First-principles data

Q: What does r2SCAN give for CuFe3Pt4 [P4/mmm]?
A: The volume of the unit cell (Z = 1) is 110.6 Å³.

Q: What does r2SCAN give for Na3Nb4O12 [P1]?
A: The volume of the unit cell is 240.2 Å³, the number of formula units Z is 1 and the volume per atom is 12.64 Å³.

Task: estimate the r2SCAN result for O18Sr2Ta4Ti3 [P21/c].
Answer: volume of the unit cell 661.5 Å³ and number of atoms in the cell 54

Task: estimate the r2SCAN+rVV10 result for BiGaMg [F-43m].
Answer: unit cell volume (12 atoms) 315.8 Å³

Task: estimate the r2SCAN result for HfRhZn [Cmcm].
Answer: volume of the unit cell 197.5 Å³, number of atoms in the cell 12 and volume per atom 16.46 Å³

Q: What does LDA give for AlPd2Pt [P4/mmm]?
A: The unit cell volume (Z = 1) is 55.82 Å³ and the volume per atom is 13.95 Å³.

Task: estimate the MACE-MPA-0 (machine-learned potential) result for MoV [P4/nmm].
Answer: unit-cell volume (Z = 2) 58.77 Å³

Task: estimate the Stillinger-Weber (force field) result for β-HgS [F-43m].
Answer: cell volume V (Z = 4) 201.0 Å³